DFT results

| crystal | symmetry | method | remark | result |
|---|---|---|---|---|
| Mn6Si2B | P-62m, No. 189 | r²SCAN | - | total spin moment 17.71 μB per formula unit |
| Cu3CoNi4O8 | R-3m, No. 166 | GGA-PBEsol | doubtful; another spin order may be lower | total magnetic moment 1.00 μB per formula unit |
| AlBe2AgS4 | R3m, No. 160 | r²SCAN | - | net moment per formula unit 0.00 μB |
| ScCe3K4S8 | R-3m, No. 166 | r2SCAN+rVV10 | - | total magnetic moment 1.00 μB/formula unit |
| Al7Ag5Dy | Imm2, No. 44 | r²SCAN | 4f moments left out | magnetic moment 0.00 μB per formula unit |
| HfCrNO | R3m | GGA-PBEsol | another spin order may be lower | magnetic moment 1.0 μB per formula unit |
| PtBa3I4 | P63/m, No. 176 | r2SCAN+rVV10 | - | total magnetic moment 0.00 μB/formula unit |
| Pt3Ni3Cr2 | Fmmm, No. 69 | PBEsol+SOC | another spin order may be lower | magnetic moment 4.58 μB per formula unit |
| MoAs2Te2 | P3m1, No. 156 | r2SCAN+rVV10 | - | total spin moment 0.00 μB per formula unit |
| Y2MnZrS6 | R3 | TM | another spin order may be lower | total spin moment 5.0 μB/formula unit |
| Rb4WRe2O12 | I-42d | r²SCAN | - | total magnetic moment 0.00 μB/formula unit |
| Mn3B4 | Immm, No. 71 | rSCAN | - | magnetic moment per formula unit 7.05 μB |
| FeCaO2 | P-4m2, No. 115 | r2SCAN+rVV10 | - | net moment per formula unit 0.00 μB |
| Li4Al5O8 | R3m | r²SCAN | - | net magnetic moment 0.00 μB per formula unit |
| Al2NiLi3O6 | P-1, No. 2 | r2SCAN+U | - | magnetic moment per formula unit 0.00 μB |
| Zn4NiO5 | R3m | r2SCAN+U | - | M_tot per f.u. 0.00 Bohr magnetons |
| Gd3ZrO | Pm-3m | r²SCAN | - | total magnetic moment per formula unit 0.00 μB |
| CoMnGe | P63/mmc, No. 194 | GGA-PBEsol | - | net magnetic moment 2.95 μB/formula unit |
| K2GdCuMo2O10 | P-1 | r²SCAN | the magnetic order is undecided | magnetic moment per formula unit 0.00 μB |
| VSr4O5 | R-3m, No. 166 | r2SCAN+U+rVV10 | - | magnetic moment 0.00 μB/formula unit |
| U2Ba3O7 | C2, No. 5 | r2SCAN+U | - | magnetic moment 4.00 μB/formula unit |
| Ta2Sr3Ba3O11 | P1, No. 1 | HSE | - | M_tot per f.u. 0.00 Bohr magnetons |
| CuYGe | P-6m2, No. 187 | r²SCAN | - | net moment per formula unit 0.00 μB |
| CrYTeO6 | P-31c, No. 163 | r2SCAN+U | - | magnetic moment per formula unit 0.00 μB |